First-principles data

orthorhombic Ag<sub>2</sub>PdSe<sub>2</sub> (space group Cmc2<sub>1</sub>, no. 36) by OFR2 => unit-cell volume 395.4 Å³, number of atoms in the cell 20
orthorhombic GePtSi<sub>2</sub>Sr (space group Fmm2, no. 42) by PBEsol => unit-cell volume (Z = 4) 377.6 Å³
trigonal BN<sub>3</sub>ScY (space group P3m1, no. 156) by PBEsol => unit-cell volume (Z = 1) 61.31 Å³
MoCr2 (space group Fd-3m) by PET-MAD-S 1.6 (machine-learned potential) => unit-cell volume (Z = 8) 305.3 Å³, volume per atom 12.72 Å³